DFT results

Q: What does DFT (PBE) give for CsRbCuP in Amm2?
A: The volume of the conventional unit cell is 517.1 Å³ and the number of atoms in the cell is 16.

Q: What does DFT (PBEsol) give for Cs2NH5 in Cm?
A: The volume of the conventional unit cell (16 atoms) is 312.0 Å³.